Computed values

Calculations on the manganese iron nitride MnFe3N4 [P-43m, no. 215] with r²SCAN yield a cell volume V (8 atoms) of 86.96 Å³ and a volume per atom of 10.87 Å³.